Simulation summary

MoRu in P-6m2
functional: SevenNet-l3i5 (machine-learned potential)
unit cell volume (Z = 1): 29.86 Å³